{"formula": "C6H14O6", "sg": "P21, No. 4", "xc": "r2SCAN+rVV10", "theoretical band gap of the nonpolar reference structure [eV]": 4.88}
{"formula": "Eu3FeO6", "sg": "Cmc21", "xc": "r2SCAN+U", "theoretical band gap of the nonpolar reference structure [eV]": 0.19}
{"formula": "O4Se3Y4", "sg": "Amm2, No. 38", "xc": "DFT-r2SCAN", "theoretical band gap of the nonpolar reference structure [eV]": 1.00}